Within r²SCAN, Ag5LaF8 (I-4m2) is found to have an elastic constant (C11) of 86.2 GPa, an elastic constant (C12) of 60.7 GPa, an elastic constant (C13) of 69.6 GPa, an elastic constant (C33) of 124 GPa, an elastic constant (C44) of 4.6 GPa and an elastic constant (C66) of 9.0 GPa. Within MS-B86bl, neutral interstitial strontium in CrSrLiF6 (P312) (relative to the pure elements, supercell of 27 atoms) (remark: doubtful: it includes the strain energy of another functional's geometry) is found to have a defect formation energy of 0.56 eV. ordered Hg0.75Zn0.25Se0.25Te0.75 (Pmm2) (+1.6% equibiaxial strain in (001)) was studied in r²SCAN, where its calculated band gap equals 0.00 eV. AuBa2 (C2/m) was studied in r2SCAN+rVV10, where its cohesive energy equals 3.27 eV/atom and its density equals 6.02 g/cm³. Pr2Sn2O7 (Fd-3m) (temperature: 300) was studied in Boltzmann equation in r2SCAN+rVV10, where its mean lattice thermal conductivity in r2SCAN with dispersion forces at 300 K equals 6.7 W/(m K), its lattice thermal conductivity in its worst direction at 300 K by the Boltzmann equation in r2SCAN equals 6.66 W/(m K), its ratio of the best direction's lattice thermal conductivity to the worst's at 300 K by the Boltzmann equation in r2SCAN equals 1.00, its mean width of the phonons, as a share of their frequency, at 300 K by the Boltzmann equation in r2SCAN equals 2.50 % and its share of the lattice thermal conductivity that is tunnelling between modes at 300 K by the Boltzmann equation in r2SCAN equals 6.00 %. Within r2SCAN+rVV10, La8AsP3Te4 (R-3m) is found to have a nearest neighbours (La–P) of 2.99 Å, a nearest neighbours (La–As) of 3.03 Å and a nearest neighbours (La–Te) of 3.25 Å. Within r2SCAN+rVV10, Y5Sb3 (P6_3/mcm) is found to have a log moment slope with log volume of 1.75 and a hydrostatic bulk modulus of 71.4 GPa. A neutral zinc vacancy in ZnPd3Ca2 (R-3m) (relative to the pure elements, supercell of 24 atoms) was studied in optB88-vdW (remark: doubtful: it includes the strain energy of another functional's geometry), where its defect formation energy equals 1.70 eV. Within r2SCAN with HSE06 band edges, interstitial H in AgAlSeS (Cc) (in the growth that favours it most) is found to have a formation energy with Fermi level in mid gap of 1.69 eV. OsLaSr2O6 (P2_1/c) was studied in r²SCAN, where its nearest neighbours (Os–O) equals 1.97 Å, its nearest neighbours (La–O) equals 2.36 Å and its nearest neighbours (Sr–O) equals 2.53 Å. TcFr3O4 (Pmn2_1) was studied in r2SCAN+rVV10, where its volume equals 27.4 Å³ per atom. Within GGA-PBEsol, ordered SrIn0.5Ga1.5Ag2 (P-4m2) is found to have a calculated band gap of 0.00 eV. Within r²SCAN, α-CaF2 is found to have an electron Frohlich coupling of 3.63, an electron polaron binding of 225 meV, an electron polaron mass of 1.3 m_e and a mean longitudinal polar phonon of 59 meV. CrLi4AsO6 (C2) was studied in r2SCAN+U, where its electron mass (at 6° from the normal to the bc plane) equals 0.88 m_e, its electron mass (along b) equals 1.2 m_e and its electron mass (at 6° from c) equals 2.0 m_e. Within r²SCAN, AmCs2Te3O12 (R-3m) is found to have an electron density of states mass of 5.8 m_e, an effective density of conduction states at 300 K of 3.5e+20 per cm³, a distance to the next conduction band of its spin of 0.01 eV, a hole mass of 11 m_e, a hole density of states mass of 7.3 m_e and an effective density of valence states at 300 K of 4.9e+20 per cm³. AuPd8Ba3 (R3m) was studied in r²SCAN, where its nearest neighbours (Pd–Pd) equals 2.73 Å, its nearest neighbours (Pd–Au) equals 2.89 Å and its nearest neighbours (Ba–Pd) equals 3.10 Å.